Computed values

Formula & Space group & Case & Method & Remark & Result \\
\hline
Pb4ZrTi3O12 & I4mm & Zr on Ti's site, site 2a at 0 0 0.77, in the growth that favours it most & r²SCAN with HSE06 band edges & - & energy of formation for net charge +2 with the electron chemical potential at the VBM 0.89 eV; energy of formation for net charge 0 with the electron chemical potential at the VBM 0.00 eV \\
In$_2$WO$_6$ & P4$_2$/mnm & conduction electrons & HSE06 + spin-orbit coupling & - & thermoelectric power (TEP) at 300 K with doping of 1e+18 per cubic centimetre -443 μV/K; thermoelectric power (TEP) at 300 K with doping of 1e+19 per cubic centimetre -250 μV/K; thermoelectric power (TEP) at 300 K with doping of 1e+20 per cubic centimetre -92 μV/K; thermoelectric power (TEP) at 300 K with doping of 1e+21 per cubic centimetre -25 μV/K \\
Zr7Pt3 & P63mc & - & r2SCAN & - & first-neighbor distance r(Zr–Pt) 2.69 angstrom \\
PdPt$_8$In$_2$ & Immm & - & r2SCAN & - & abs(C$_Q$) for In 140 MHz; highest nuclear quadrupole resonance frequency of indium 23.4 MHz \\
V$_2$CO & P6$_3$/mmc & - & PET-MAD-S 1.6 (machine-learned potential) & without LO-TO splitting & highest optical phonon frequency at Γ 695 cm⁻¹ \\
LiAlGe & F-43m & boron substitutional on germanium (BGe), at the allowed chemical potentials that minimize its formation energy & r²SCAN with HSE06 band edges & - & ΔH$_f$ (E$_F$ = E$_{VBM}$ + E$_g$/2) 0.77 eV \\
A15 Ta$_3$Au & - & iron substitutional on tantalum (FeTa), 1/24 substitution & HSE06 & - & N(E) within ~0.4 eV of E$_F$ 0.775 states/eV per atom; total spin moment per cell 0.069 μ_B; maximum local spin moment 2.986 μ_B \\
Zn7Cu & Fmmm & -4.5% biaxial strain in the (010) plane, other dimensions held & r2SCAN & doubtful & strain energy 43.31 meV/atom \\
Li2CoSnS4 & Pc & - & r2SCAN & - & specific heat at constant volume at 298 K 0.548 J/(g K) \\
ordered WSe$_{0.5}$S$_{1.5}$ & Pm & - & r2SCAN & - & powder SHG coefficient 15.0 pm/V; largest nonlinear optical coefficient d with fundamental and second harmonic polarised in the same direction 22.2 pm/V; Miller's delta 0.015 pm/V \\
In2Ga5Sb7 & R3m & - & r2SCAN & without LO-TO splitting & highest optical phonon frequency at Γ 220 cm⁻¹ \\
matlockite-type BaFCl & P4/nmm & +3.6% shear deformation between [001] and [110] & PBEsol & - & strain energy 1.876 meV/atom; shear stress 0.743 GPa \\
RbC$_6$HO$_4$Cl$_2$·2H$_2$O & P2$_1$/c & - & HSE06 & - & calculated min. direct gap 2.01 eV; calculated energy gap including spin-orbit interaction 2.01 eV \\
Cr$_3$IrN & Pm-3m & - & r2SCAN & - & Bader partial charge averaged over Cr sites 1.08 e; Bader partial charge averaged over Ir sites -1.56 e; Bader partial charge averaged over N sites -1.68 e \\
B-Ta2O5 & C2/c & Y on Ta's site & r²SCAN with HSE06 band edges & further charges may be stable & (-/2-) level's depth below the conduction band minimum 3.51 eV \\
SrPdSn$_2$Si & I4mm & - & r2SCAN & - & 450 nm reflectance 59 %; 550 nm reflectance 54 %; 633 nm reflectance 51 %; 650 nm reflectance 50 % \\
CaBiGaO$_4$ & Cmcm & - & r2SCAN & - & mass per unit volume 6.17 g/cc \\
AcN$_2$ & C2/c & - & r2SCAN & - & second-order elastic constant C$_{46}$ 23.6 GPa \\
SrMgZn2F8 & Cmmm & - & B1WC & - & calculated E$_g$ 6.71 eV \\
MgIn2Te4 & I-4 & - & r²SCAN+rVV10 & - & shear modulus 14 GPa; elastic modulus (E) 37 GPa \\
Pt$_3$Pd$_2$Zn$_4$(10-10) surface & P-3m1 & 11.1 Å thin film & PBEsol & - & surface formation energy 1.82 J/m^2 \\
C$_{10}$H$_8$F$_3$NO & P-1 & - & r²SCAN+rVV10 & - & second-order elastic constant C$_{24}$ -0.5 GPa; second-order elastic constant C$_{25}$ 0.0 GPa; second-order elastic constant C$_{26}$ 2.8 GPa; second-order elastic constant C$_{34}$ 3.9 GPa; second-order elastic constant C$_{35}$ 0.1 GPa; second-order elastic constant C$_{36}$ -0.7 GPa \\
ordered Cd$_{0.75}$Zn$_{0.25}$S$_{0.25}$Te$_{0.75}$ & R3m & ε$_{biax}$ = +3% in the (11-20) plane & Stillinger-Weber (force field) & - & lowest zone-center optical phonon frequency (negative if imaginary) 38.57 cm⁻¹ \\
MgAu$_2$Ga$_2$ & P6$_3$/mmc & - & r2SCAN & - & volume-specific absorption cross-section σ$_{abs}$/V of a small sphere in H₂O (400–700 nm) 15 μm²/μm³; volume-specific absorption cross-section σ$_{abs}$/V of a small sphere in H₂O (700–1350 nm) 3.4 μm²/μm³ \\